r²SCAN run on Ca2TiReO6 [P21/m] finished: cell volume V = 228.8 Å³, number of formula units Z = 2
r²SCAN run on MgZn4Se5 [Pmn21] finished: cell volume V (40 atoms) = 898.0 Å³, volume per atom = 22.45 Å³
r²SCAN run on CePa2O7 [R-3m] finished: cell volume V (hexagonal axes, Z = 3) = 405.9 Å³
GGA-PBEsol run on Ti5Sn2 [C2/m] finished: cell volume V (14 atoms) = 246.5 Å³, volume per atom = 17.61 Å³
r2SCAN+U run on Hg3FeF6 [R-3] finished: cell volume V (hexagonal axes) = 1113 Å³, number of formula units Z = 6
r²SCAN run on CaLaMgGa [F-43m] finished: cell volume V (Z = 4) = 445.1 Å³
GGA-PBEsol run on Ag3Cu [R-3m] finished: cell volume V (hexagonal axes, 24 atoms) = 370.6 Å³
GGA-PBEsol run on SrCaRu2SiGe [P4mm] finished: cell volume V (6 atoms) = 126.4 Å³